DFT results

| formula | space group | system | theory | remark | activation energy for dissociative chemisorption of H2(g) (ML potential energies and geometries) [eV] |
|---|---|---|---|---|---|
| β-MoB | Cmcm | (010) surface | PET-MAD, on structures that it relaxed and DFT didn't | on (010), with the saddle 0.13 eV below the gas | 0.00 |